Calculated properties

| Crystal | Space group | Method | ΔSC (no 4f moments) [meV] | London penetration depth λL without 4f magnetic moments [nm] | SC coherence length (4f electrons treated as nonmagnetic) [nm] | Electronic specific heat coefficient γ including electron-phonon enhancement [mJ/(K² mol of formula units)] | Spin-summed Fermi-level DOS [per eV per atom] | Drude plasma energy [eV] |
|---|---|---|---|---|---|---|---|---|
| SmNiGe3 | Cmmm | r²SCAN | 0.059 | 58 | 1700 | 4.1 | 0.24 | 4.0 |